First-principles data

When sodium zinc orthosilicate [Pc, no. 7] is calculated with r²SCAN, the static relative permittivity is 6.

We ran r²SCAN on Au3NbSeTe3 [R3m] and found that its static relative permittivity is 10.

When Na2InScS4 [P-3m1] is calculated with GGA-PBEsol, the static relative permittivity is 15.

When SnFeZnO4 [Imma, no. 74] is calculated with r2SCAN+U and HSE06, the static relative permittivity is 10.

When IrCa4O6 [R-3c, no. 167] is calculated with PBEsol+U, the static relative permittivity is 19.

When copper(I) tetraiodomercurate(II) [P-42m, no. 111] is calculated with r2SCAN and r2SCAN+rVV10, the static relative permittivity is 10.

When CsHO [Cmc2_1, no. 36] is calculated with r2SCAN+D3(BJ), the static relative permittivity is 11.

When mercury(II) tellurite [P-1, no. 2] is calculated with r²SCAN, the static relative permittivity is 18.

We ran r²SCAN on Al2In2P3As [R3m, no. 160] and found that its static relative permittivity is 11.

When nickel hexafluorosilicate [R-3, no. 148] is calculated with r2SCAN+U and HSE06, the static relative permittivity is 5.

We ran r²SCAN on AgIn2F7 [R-3m] and found that its static relative permittivity is 9.

When In2MgN2 [R-3m, no. 166] is calculated with r²SCAN, the static relative permittivity is 20.

When Fe3Al2Si3O12 [Ia-3d] is calculated with r2SCAN+U, with HSE06's ε∞, the static relative permittivity is 13.

When johannsenite (MnCaSi2O6) is calculated with PBEsol+U, the static relative permittivity is 10.

We ran r2SCAN and r2SCAN+rVV10 on AlLa3Se6 [Cmc2_1, no. 36] and found that its static relative permittivity is 13.

When calcium pyroarsenate [P-1, no. 2] is calculated with r²SCAN, the static relative permittivity is 10.